Simulation summary

Q: What does r2SCAN+rVV10 give for Hg2GeO4 in Fddd (at 300 K)?
A: The cutoff frequency for 50% of the phonon heat transport is 39 1/cm and the cutoff frequency for 90% of the phonon heat transport is 120 1/cm.

Q: What does r²SCAN give for TiSi2O6 in C2/c?
A: The effective static dielectric constant seen by a point charge is 8.8.